Simulation summary

Compound; System; Functional; in-plane ⟨Y2D⟩ [N/m]
GeSb2Te4 (GST-124); freestanding sheet; PET-MAD-S 1.6 (machine-learned potential); 68.40